First-principles data

At the r²SCAN+rVV10 level, orthorhombic RuOF₂ (#71) shows an E_above_hull of 32 meV per atom, a cohesive energy of the solid of 4.48 eV atom⁻¹ and a volumetric mass density of 5.40 g/cm3.